With r2SCAN, we obtain for Na4TeO5 in P-1 a bulk modulus B of 66 GPa.